{"compound": "Th3PaN", "space_group": "Pm-3m", "method": "r2SCAN meta-GGA", "density [g/cm³]": 12.42, "cohesive energy [eV/atom]": 6.37, "states at Fermi level [per eV per atom]": 1.078}
{"compound": "LiPdH", "space_group": "P4/mmm", "method": "vdW-DF-cx", "density [g/cm³]": 6.40, "energy above competing phases [meV/atom]": 3, "states at Fermi level [per eV per atom]": 0.18}
{"compound": "Zr(SCN)2S", "space_group": "P-1", "method": "r2SCAN meta-GGA", "density [g/cm³]": 2.16, "energy above competing phases [meV/atom]": 319, "cohesive energy [eV/atom]": 5.31}
{"compound": "Sn2OI2", "space_group": "C2/m", "method": "r2SCAN+rVV10", "density [g/cm³]": 4.70, "cohesive energy [eV/atom]": 3.34}